First-principles data

| Crystal | Space group | Functional | Result |
|---|---|---|---|
| Hf3RuIn2 | P4/mmm | TM | cell volume 118.1 Å³; number of formula units Z 1 |
| monoclinic Si₂CO₆ | No. 5 | r2SCAN meta-GGA | cell volume 184.5 Å³; number of atoms in the cell 18; volume per atom 10.25 Å³ |
| monoclinic Ga₆WHf | No. 12 | SevenNet-l3i5 (machine-learned potential) | cell volume 258.4 Å³; number of formula units Z 2 |
| cubic AlNi₂Sc | No. 225 | r²SCAN+rVV10 | cell volume (Z = 4) 215.0 Å³ |